First-principles data

formula & space group & system & method & relative volume variation [%] \\
\hline
AgPN2 & I-42d & at 16 GPa & r2SCAN meta-GGA & -6.682 \\
rhombohedral Se8 Te3 W1 & R3̄m, #166 & under 1 GPa & r2SCAN+rVV10 & -3.211 \\
rhombohedral Ag2 Cl6 Pb1 Sr1 & R3̄, #148 & under 1.5 GPa & r2SCAN meta-GGA & -5.780 \\
tetragonal Ba1 Pt2 Zn2 & I4/mmm, #139 & under 1 GPa & r2SCAN meta-GGA & -1.081 \\